First-principles data

With r2SCAN+rVV10, we obtain for K4CeSm3S8 [No. 166] a net magnetic moment excluding Sm 4f moments of 1 μB per formula unit and a magnetic polarization J without the 4f moments of samarium of 0.027 T.